First-principles data

With r2SCAN, we obtain for Hf2MoAl3 (R-3m) a unit-cell volume (hexagonal axes, 18 atoms) of 313.9 Å³.
Calculations on titanium dioxide (TiO2) (P4_2/nmc, #137) with LDA yield a cell volume V (Z = 2) of 56.14 Å³ and a volume per atom of 9.356 Å³.
Calculations on Au (Fm-3m) with SevenNet-l3i5 (machine-learned potential) yield a cell volume (4 atoms) of 72.52 Å³ and a volume per atom of 18.13 Å³.
With r2SCAN+U, we obtain for Fe3V2WO12 (Cc, #9) a conventional cell volume (Z = 4) of 759.6 Å³.
Calculations on LaAuI2 (C2/m, #12) with r2SCAN+rVV10 yield a unit cell volume (Z = 4) of 525.3 Å³.
With r2SCAN, we obtain for Na2Pd3Pb4 (P6/mmm, #191) a unit cell volume (Z = 1) of 227.2 Å³.
With r2SCAN, we obtain for CrAlSi2 (Cmcm, #63) a unit cell volume of 217.1 Å³ and a number of atoms in the cell of 16.
With r2SCAN+U, we obtain for Mn2CrO6 (P1) a cell volume V of 88.47 Å³ and a number of formula units Z of 1.
Calculations on AgAs2 (P2_1/c, #14) with r2SCAN yield a unit cell volume (12 atoms) of 274.4 Å³.
With r2SCAN+rVV10, we obtain for Ba2Y3Te6 (C2/m, #12) a unit-cell volume of 815.8 Å³, a number of formula units Z of 2 and a volume per atom of 37.08 Å³.
With PBEsol, we obtain for palladium monogermanide (PdGe) (R-3m, #166) a cell volume V (hexagonal axes, Z = 6) of 205.3 Å³ and a volume per atom of 17.11 Å³.
With PBE, we obtain for InRuSn4 (I4/mcm) a volume of the unit cell (Z = 4) of 575.3 Å³.
Calculations on NaTlNpTe3 (P2_1/m, #11) with r2SCAN+rVV10 yield a conventional cell volume of 403.6 Å³ and a number of formula units Z of 2.
With PET-OMAD-S (machine-learned potential), we obtain for lanthanum sesquisulfide (La2S3) (P-3m1, #164) a unit cell volume of 130.4 Å³ and a number of formula units Z of 1.
Calculations on MgMnCo2Ag2 (P2_1/m, #11) with SevenNet-l3i5 (machine-learned potential) yield a unit cell volume (12 atoms) of 175.1 Å³ and a volume per atom of 14.59 Å³.
Calculations on Sc2ZrAs2Se2 (P2_1/m, #11) with r2SCAN+rVV10 yield a unit cell volume (Z = 2) of 322.0 Å³.
Calculations on BaCaSn2O6 (Fm-3m, #225) with LDA yield a unit cell volume of 530.0 Å³ and a number of formula units Z of 4.
With r2SCAN, we obtain for MgScRu (P-62m, #189) a cell volume V of 160.0 Å³ and a number of atoms in the cell of 9.
With r2SCAN, we obtain for MnCo2In (Fm-3m, #225) (remark: doubtful: the cells may be in different spin or electronic states, so their differences needn't come from the stated change) a cell volume of 215.8 Å³ and a number of atoms in the cell of 16.
With SevenNet-0 (machine-learned potential), we obtain for ZrMo3Fe3Si6 (Cmm2, #35) (remark: not the ground state) a cell volume of 372.6 Å³ and a number of formula units Z of 2.
With PBEsol, we obtain for In6Se3S5 (Cm, #8) a unit cell volume (28 atoms) of 695.8 Å³.
Calculations on Bi2Re3O12 (I4/mmm, #139) with r2SCAN yield a volume of the unit cell of 444.7 Å³ and a number of atoms in the cell of 34.
Calculations on P2H4S (Cmcm) with r2SCAN+D4 yield a cell volume of 428.4 Å³ and a number of formula units Z of 4.
With PET-OMat-S (machine-learned potential), we obtain for In4AsSb2P (Pm, #6) a cell volume V of 258.1 Å³ and a number of atoms in the cell of 8.
With HSE06, we obtain for TaSn2 (I4/mcm) a volume of the conventional unit cell of 265.6 Å³, a number of atoms in the cell of 12 and a volume per atom of 22.13 Å³.
With PET-OMat-S (machine-learned potential), we obtain for Ge4S3Te (C2/c, #15) (remark: doubtful: it relaxed to a cell whose proportions differ from the given one's by over 8%) a unit-cell volume of 763.3 Å³ and a number of atoms in the cell of 32.
With r2SCAN, we obtain for CuPt-ordered Ga2PAs a unit-cell volume (hexagonal axes) of 257.4 Å³ and a number of atoms in the cell of 12.
With PBE, we obtain for Ti2SiPb (Pmmm, #47) (remark: doubtful: the cell's symmetry or starting geometry may have kept it from a lower structure) a unit-cell volume (4 atoms) of 73.15 Å³.
Calculations on cubic STO (Pm-3m, #221) with LDA yield a cell volume of 57.73 Å³ and a number of atoms in the cell of 5.
With PBEsol, we obtain for Ru2CoPdSi8 (R3m) a conventional cell volume (hexagonal axes, 36 atoms) of 518.0 Å³ and a volume per atom of 14.39 Å³.
Calculations on InGaAl2P4 (Cm, #8) with GFN1-xTB (tight binding) yield a volume of the unit cell of 363.0 Å³ and a number of formula units Z of 2.
Calculations on Ag3Cd (P6_3/mmc, #194) with PBEsol yield a cell volume of 138.2 Å³ and a number of formula units Z of 2.